Calculated properties

When the (10-10) trigonal AgPt<sub>2</sub>Mg<sub>6</sub> surface (space group P-3m1, trigonal) (15.9 Å film) is calculated with r²SCAN+SOC, the electron work function is 3.42 eV. When the (110) orthorhombic Pt<sub>5</sub>Co<sub>3</sub> surface (space group Cmmm, orthorhombic) (outermost layer CoPt, subsurface CoPt and CoPt) is calculated with r2SCAN meta-GGA, the electron work function is 4.66 eV. We ran r2SCAN meta-GGA on the (001) monoclinic Ti<sub>3</sub>Hf<sub>2</sub>C<sub>4</sub> surface (space group C2/m, monoclinic) and found that its electron work function is 3.31 eV. We ran r2SCAN meta-GGA on the (110) tetragonal HoPr<sub>2</sub>Si<sub>2</sub> surface (space group P4/mbm, tetragonal) and found that its electron work function is 2.77 eV. When the (105) surface of CaAg2Au (space group I4/mmm) is calculated with r2SCAN meta-GGA, the electron work function is 3.35 eV. We ran r2SCAN meta-GGA on the (301) surface of ScNb2Al4 (space group I4/mmm) and found that its electron work function is 3.91 eV. We ran r2SCAN meta-GGA on the (100) cubic Ga<sub>8</sub>Cu<sub>3</sub>Mo<sub>2</sub> surface (space group I-43d, cubic) (outermost layer a half-occupied layer of Cu, subsurface Mo<sub>2</sub>Cu) and found that its electron work function is 4.05 eV. When the (010) surface of NbPtSi (space group Pnma) (9.5 Å film) is calculated with BEEF-vdW, the electron work function is 4.78 eV.